Computed values

[r2SCAN+U] orthorhombic K2VBr2F4 (space group Fmmm): mean K Bader volume = 20.6 Å^3, mean V Bader volume = 7.3 Å^3, mean Br Bader volume = 42.1 Å^3, mean F Bader volume = 16.8 Å^3
[r²SCAN] Hf2Cu2Ga3 (space group Cmcm): mean Hf Bader volume = 15.2 Å^3, mean Cu Bader volume = 14.0 Å^3, mean Ga Bader volume = 17.7 Å^3
[r²SCAN] monoclinic ScHf2NbC4 (space group P2/m): mean Sc Bader volume = 8.8 Å^3, mean Hf Bader volume = 11.0 Å^3, mean Nb Bader volume = 11.2 Å^3, mean C Bader volume = 13.7 Å^3
[r2SCAN+rVV10] C7H11MnN5O7 (space group P-1): mean Mn Bader volume = 10.3 Å^3, mean C Bader volume = 6.9 Å^3, mean O Bader volume = 17.4 Å^3, mean N Bader volume = 15.5 Å^3, mean H Bader volume = 2.9 Å^3
[r2SCAN+rVV10] monoclinic CaLa2ZrAs4 (space group P2/m): mean Ca Bader volume = 13.5 Å^3, mean La Bader volume = 22.4 Å^3, mean Zr Bader volume = 15.5 Å^3, mean As Bader volume = 33.3 Å^3
[r²SCAN] CaYCuSe3 (space group P21/m): mean Ca Bader volume = 14.3 Å^3, mean Y Bader volume = 14.9 Å^3, mean Cu Bader volume = 13.8 Å^3, mean Se Bader volume = 33.6 Å^3
[r²SCAN] orthorhombic Ho3In5 (space group Cmcm): mean Ho Bader volume = 18.9 Å^3, mean In Bader volume = 29.0 Å^3
[r²SCAN] Sr2Mg5In5 (space group Pmmm): mean Sr Bader volume = 23.2 Å^3, mean Mg Bader volume = 12.3 Å^3, mean In Bader volume = 44.0 Å^3
[r²SCAN] monoclinic Li2ZrS3 (space group C2/m): mean Li Bader volume = 3.7 Å^3, mean Zr Bader volume = 12.2 Å^3, mean S Bader volume = 29.5 Å^3
[r²SCAN] TaAl10 (space group Fd-3m): mean Ta Bader volume = 31.4 Å^3, mean Al Bader volume = 16.3 Å^3
[r2SCAN+U] MnHfSnO6 (space group P42nm): mean Mn Bader volume = 6.8 Å^3, mean Hf Bader volume = 9.9 Å^3, mean Sn Bader volume = 9.9 Å^3, mean O Bader volume = 12.5 Å^3
[r²SCAN] Ca2Au2ZnIn3 (space group Cm): mean Ca Bader volume = 14.5 Å^3, mean Au Bader volume = 28.3 Å^3, mean Zn Bader volume = 18.4 Å^3, mean In Bader volume = 25.5 Å^3